Calculated properties

1. Ir2La3Si4 in C2/m, No. 12: r²SCAN mean Bader basin volume (La) 21.7 Å³, mean Bader basin volume (Ir) 28.1 Å³, mean Bader basin volume (Si) 19.1 Å³
2. C16H12F3NO3 in P-1, No. 2: r2SCAN+rVV10 energy above hull 278 meV/atom, cohesive energy 5.15 eV/atom, density 1.60 g/cm³
3. TiRaO3 in Pm-3m, No. 221, lattice parameters set to RaHfO3 values: LDA lowest optical phonon at the zone centre (negative if imaginary) -387.8 cm⁻¹, mean electronic relative permittivity 7.361, long-wavelength refractive index (mean over directions) 2.713, birefringence (extraordinary less ordinary index) 0.000
4. a-Si0.45Al0.32P0.23O1.955: r2SCAN+rVV10 (remark: a learned potential made the glass) Cahill-Pohl minimum thermal conductivity at 300 K 1.1 W/(m K), Cahill-Pohl minimum thermal conductivity at high temperature 1.2 W/(m K), longitudinal speed of sound 5.90 km/s, transverse speed of sound 3.45 km/s
5. MoSe7F48 in R-3, (02-21) surface: r2SCAN+rVV10 surface energy 0.12 J/m2
6. V12MnSn3 in Pmmm: r²SCAN formation energy -0.09 eV/atom
7. CoFe2Re2WP3 in Pnma, No. 62, (111) surface plane: r²SCAN surface energy 2.44 J/m2
8. ZnNi2Sc4 in R-3m, No. 166: r²SCAN bulk modulus 86 GPa
9. Tl2PrPmSe4 in P2/m: HSE06 (remark: 4f levels left out) computed band gap 1.61 eV
10. BiSnTi in Fddd, No. 70: r²SCAN plasma frequency 3.35 eV, rms Fermi velocity 4.35 ×10⁵ m/s, resistivity times mean free path 20.5 ×10⁻¹⁶ Ω m², lowest plasma frequency 2.65 eV, highest plasma frequency 3.69 eV, resistivity times mean free path along best axis 17.7 ×10⁻¹⁶ Ω m²
11. Al2Zn2La in P4/nmm, No. 129: r²SCAN field gradient Vzz (La) 5.41 ×10²¹ V/m², field gradient's asymmetry (La) 0.00, quadrupole coupling size (La) 26.9 MHz, highest NQR line (La) 5.77 MHz
12. BaBiP2O8 in P-3, No. 147: r²SCAN field gradient Vzz (Ba) 6.44 ×10²¹ V/m², field gradient's asymmetry (Ba) 0.00, quadrupole coupling size (Ba) 36.7 MHz, highest NQR line (Ba) 18.4 MHz, field gradient Vzz (Bi) -10.3 ×10²¹ V/m², field gradient's asymmetry (Bi) 0.00
13. C8H16Br4S2Te in P21/c: HSE06 computed least direct gap 2.64 eV, computed band gap with spin-orbit coupling 2.45 eV, computed least direct gap with spin-orbit coupling 2.48 eV
14. PaY3Rb3Se8 in R-3m, No. 166: HSE06 computed band gap 2.06 eV
15. Ni2ZnO4 in I4_1/amd, No. 141, u: 13.0, double counting: following, bands: pbesol, kelvin: 600: PBEsol+DMFT at 600 K with U = 13 eV, paramagnetic paramagnet's gap by DMFT 0.0 eV, paramagnet's largest lasting local moment along one axis by DMFT 1.09 μB, largest instantaneous local moment along one axis by DMFT 1.48 μB
16. SnZn2Rh4Si in P4/mmm, No. 123: HSE06 computed band gap 0.00 eV